Calculated properties

MgZnSn$_{2}$O$_{6}$ in R3, neutral missing Sn atom (site 1 of 2), 40 atoms per supercell by PBE → average outward displacement of the defect's nearest neighbors 0.237 Å, displacement d$_{max}$ of the most displaced host atom 0.328 Å
Zn2GeO4 in I-42d, neutral Zn vacancy, 28-atom cell by PBEsol → average outward displacement of the defect's nearest neighbors 0.072 Å, displacement d$_{max}$ of the most displaced host atom 0.108 Å
GaInSb$_{2}$ in P3m1, neutral missing In atom, 36 atoms per supercell by PBE → average outward displacement of the defect's nearest neighbors -0.442 Å, displacement d$_{max}$ of the most displaced host atom 0.484 Å
Li3BN2 in I41/amd, neutral B vacancy, 24-atom cell by PBEsol → average outward displacement of the defect's nearest neighbors -0.653 Å, displacement d$_{max}$ of the most displaced host atom 0.856 Å